BEEF-vdW gives AgAu$_{2}$Si (#166) a volume of 17.9 Å³ per atom.
PET-OMAD-S (machine-learned potential) gives Ag$_{2}$As$_{3}$CuSr$_{3}$ (#155) (-3% equibiaxial strain in (10$\bar{1}$0)) a volume of 22.6 Å³ per atom.
r²SCAN predicts that BV$_{2}$ (#140) (at p = 20 GPa) has a volume of 9.7 Å³ per atom.
r²SCAN gives a configurationally random alloy of Ta$_{2}$B$_{0.5}$Co$_{0.5}$ (#140) a volume of 14.5 Å³ per atom.
PBEsol gives CsIr$_{3}$Rb$_{2}$S$_{6}$ (#8) (-2% equibiaxial strain in (001)) a volume of 20.5 Å³ per atom.
optB88-vdW gives Ag$_{3}$Te$_{2}$ (#99) a volume of 26.0 Å³ per atom.
optB88-vdW gives CNbTa (#11) a volume of 14.1 Å³ per atom.
r²SCAN predicts that InN$_{4}$Sc$_{3}$ (#221) (at p = 2.5 GPa) has a volume of 11.7 Å³ per atom.